[HSE06 hybrid DFT] Al2TeO6 (#136): heat of formation = -2.2 eV/atom
[r2SCAN meta-GGA] Li3Sc2PuSe6 (#12): heat of formation = -1.8 eV/atom